Simulation summary

With r2SCAN+rVV10, we obtain for Cs2RuO2Cl4 [I4/mmm] a unit cell volume of 495.4 Å³, a number of atoms in the cell of 18 and a volume per atom of 27.52 Å³.
Calculations on HfMnRhGe [F-43m] with MS2 yield a unit cell volume (16 atoms) of 227.6 Å³.
Calculations on Sn14GeC [F-43m] with PBE+D3(BJ) yield a unit cell volume of 2058 Å³ and a number of atoms in the cell of 64.
With PBEsol, we obtain for AuSnSb [F-43m] a unit cell volume (Z = 4) of 304.8 Å³.
With r2SCANh, we obtain for NaYVWO6 [P21] a unit cell volume of 228.8 Å³, a number of atoms in the cell of 20 and a volume per atom of 11.44 Å³.
Calculations on Rb2(SH)I [P21/m] with r2SCAN+rVV10 yield a unit cell volume of 345.6 Å³, a number of formula units Z of 2 and a volume per atom of 34.56 Å³.
Calculations on TaNbZnNi [P4mm] with rSCAN yield a unit cell volume of 59.92 Å³ and a number of formula units Z of 1.
Calculations on InGaSeTe [P3m1] with PBE+D3(BJ) yield a unit cell volume (8 atoms) of 236.7 Å³.
With r²SCAN, we obtain for Cu3Te2 [Cmcm] a unit cell volume (20 atoms) of 376.8 Å³.
Calculations on Y4O4IBr3 [Cm] with HSE06+D3(BJ) yield a unit cell volume of 499.6 Å³, a number of atoms in the cell of 24 and a volume per atom of 20.81 Å³.
With HSE06, we obtain for La2Cu2Se5 [P42/m] a unit cell volume of 455.7 Å³ and a number of atoms in the cell of 18.
With PET-OMat-S (machine-learned potential), we obtain for TlVO3 [R-3] a unit cell volume (hexagonal axes) of 748.9 Å³ and a number of formula units Z of 6.
Calculations on Mg4SeTe3 [Pm] with r²SCAN yield a unit cell volume of 254.2 Å³ and a number of formula units Z of 1.
Calculations on InScN2 [P3m1] with SevenNet-l3i5 (machine-learned potential) yield a unit cell volume of 239.5 Å³ and a number of formula units Z of 4.
With BEEF-vdW, we obtain for CsGdCdSe3 [Cmcm] a unit cell volume (Z = 4) of 818.6 Å³ and a volume per atom of 34.11 Å³.
Calculations on CrB-type YbSi [Cmcm] with PBEsol yield a unit cell volume (Z = 4) of 178.6 Å³ and a volume per atom of 22.33 Å³.
With optB88-vdW, we obtain for CuAu-ordered GaAlN2 [P-4m2] a unit cell volume of 44.66 Å³ and a number of formula units Z of 1.
With LDA, we obtain for Cs2ZnSnTe2Se2 [C2] a unit cell volume of 527.1 Å³, a number of atoms in the cell of 16 and a volume per atom of 32.95 Å³.
With r²SCAN, we obtain for Heusler Ni2MnIn a unit cell volume (16 atoms) of 219.2 Å³ and a volume per atom of 13.70 Å³.
With PBEsol, we obtain for Heusler-type Mn3Si (remark: doubtful) a unit cell volume of 172.4 Å³ and a number of atoms in the cell of 16.
With HSE06, we obtain for Cu3Be2B3S8 [P-4] a unit cell volume (16 atoms) of 227.4 Å³.
Calculations on KZnInCl6 [C2] with PBEsol yield a unit cell volume (18 atoms) of 495.8 Å³.
Calculations on PrMn2Ge2 [I4/mmm] with r²SCAN yield a unit cell volume of 192.7 Å³, a number of atoms in the cell of 10 and a volume per atom of 19.27 Å³.
With r²SCAN, we obtain for BiAlTeO6 [P312] a unit cell volume (Z = 1) of 112.0 Å³.
With r²SCAN, we obtain for LaYRhZn [F-43m] a unit cell volume of 365.8 Å³ and a number of atoms in the cell of 16.
With revPBE, we obtain for AgBeAs [P63/mmc] a unit cell volume of 105.1 Å³, a number of formula units Z of 2 and a volume per atom of 17.52 Å³.
With r2SCAN+rVV10, we obtain for beta-ThAs2 a unit cell volume of 143.6 Å³ and a number of atoms in the cell of 6.
With PBEsol, we obtain for Ti3Co4Ag [R-3m] a unit cell volume (hexagonal axes, 24 atoms) of 302.7 Å³ and a volume per atom of 12.61 Å³.
With SevenNet-0 (machine-learned potential), we obtain for Zn2HfGeO6 [R3] a unit cell volume (hexagonal axes) of 662.7 Å³ and a number of formula units Z of 6.
Calculations on Cr6S [P-31m] with BLYP yield a unit cell volume (Z = 1) of 91.14 Å³ and a volume per atom of 13.02 Å³.
With r²SCAN, we obtain for Pd9Mg2Cd [P-3m1] a unit cell volume of 185.1 Å³ and a number of atoms in the cell of 12.
With r2SCAN+rVV10, we obtain for ScRhO3 [R3c] a unit cell volume (hexagonal axes, Z = 6) of 330.0 Å³.